With revTPSS, we obtain for trigonal ZrSnPtS₆ in P3m1 (biaxially strained by -0.5% in the (0001) plane) an electron effective mass of 0.57 m₀.
With r2SCAN+rVV10, we obtain for C10H8AgN2O10V4 in P-1 a mean Bader atomic volume of silver of 23.1 Å^3, a mean Bader atomic volume of vanadium of 7.4 Å^3, a mean Bader atomic volume of carbon of 9.6 Å^3, a mean Bader atomic volume of oxygen of 16.1 Å^3, a mean Bader atomic volume of nitrogen of 12.3 Å^3 and a mean Bader atomic volume of hydrogen of 5.5 Å^3.
Calculations on C5H7Br2ClN2O in P21/c with r2SCAN with spin–orbit coupling yield a spin-orbit-induced spin splitting in the valence band of 0.00 meV, a spin-splitting parameter α of the valence band of 0.00 eV Å, a spin splitting of the conduction band of 0.00 meV and a spin-splitting strength α in the conduction band of 0.00 eV Å.
Calculations on orthorhombic CaYNiS₃ in Cmcm with r2SCAN with spin–orbit coupling yield a nickel orbital moment m_orb for S ∥ c of 0.107 μB and an orbital magnetic moment of nickel with spins along the b axis of 0.054 μB.
Calculations on orthorhombic ZrAt₂Br in Cmcm with r2SCAN+rVV10 yield a ΔHf of -1.08 eV per atom.
Calculations on amorphous Ge42As28Se30 with r2SCAN+rVV10 (remark: a learned potential made the glass) yield a harmonic specific heat at 100 K of 0.221 J/g·K, a harmonic specific heat at 150 K of 0.270 J/g·K, a harmonic specific heat at 200 K of 0.294 J/g·K, a harmonic specific heat at 250 K of 0.306 J/g·K, a harmonic specific heat at 300 K of 0.314 J/g·K and a harmonic specific heat at 400 K of 0.321 J/g·K.
Calculations on orthorhombic ScTi₂N₃ in Immm (spin-orbit: if heavy) with DFT (r2SCAN) yield a r2SCAN square-wire resistivity ρ (w = 8 nm, T = 300 K, any SOC correction included) of 25.3 μΩ-cm.
With DFT (r2SCAN), we obtain for monoclinic La₂PtSn₃ in Cm an unscreened intraband plasma energy of 1.75 eV, a minimum unscreened ħω_p over polarizations of 1.64 eV, an energy of the lowest-lying plasmon of 12.89 eV, a solar absorptance of an opaque sample of 43 %, a T_vis of a 10 nm film of 23 % and a hyperbolic bandwidth of 0.00 eV.
With DFT (r2SCAN), we obtain for rhombohedral KNF₆ in R3̄m a ΔE_hull of 251 meV per atom, a cohesive energy (E_coh) of 2.16 eV per atom and a density of 2.73 g/cm^3.
With DFT (r2SCAN), we obtain for the Te 3d core level of Hg4TeSeS2 in I-42m (reference: NiTe2, in space group 164) an EB referred to the Fermi level of 572.05 eV, a core-electron binding energy shift (ΔCEBE) of -0.57 eV, a ΔBE (initial-state contribution) of -0.98 eV and a screening contribution to ΔEB of 0.41 eV.
With DFT (r2SCAN), we obtain for Ca2Au3Zn4Ge in P-4m2 a ΔHf of -0.48 eV per atom.
Calculations on monoclinic Ra₂SrPuO₆ in P2₁/c with DFT (r2SCAN) yield a volume of 17.7 Å3/atom.